Computed values

Nb2Cr3Mo (space group R-3m) / hybrid DFT (HSE06) / unit cell volume (hexagonal axes): 259.0 Å³ / number of atoms in the cell: 18
Mg2MnTe3 (space group Cc) / r²SCAN+rVV10 / volume of the unit cell: 782.6 Å³ / number of formula units Z: 4
NbTaTi2O8 (space group C2/m) / MACE-MPA-0 (machine-learned potential) / unit cell volume: 275.6 Å³ / number of formula units Z: 2
Pd6HfGe4 (space group P-6m2) / hybrid DFT (HSE06) / volume of the unit cell (11 atoms): 173.6 Å³
B35 FeGe / DFT (PBEsol) / volume of the conventional unit cell: 83.40 Å³ / number of atoms in the cell: 6 / volume per atom: 13.90 Å³
Cu5Sb (space group C2/m) / SevenNet-0 (machine-learned potential) / unit cell volume (Z = 2): 163.7 Å³
CGa4Cl6O (space group R3m) / rVV10 / volume of the unit cell (hexagonal axes, 36 atoms): 916.0 Å³ / volume per atom: 25.44 Å³
TaWMoRh (space group F-43m) / DFT (PBEsol) / unit cell volume (16 atoms): 248.4 Å³ / volume per atom: 15.53 Å³